* hexagonal MoSSe (P63mc): GFN1-xTB (tight binding) (remark: doubtful: it relaxed to a cell whose proportions differ from the given one's by over 8%) volume of the conventional unit cell 113.4 Å³, number of atoms in the cell 6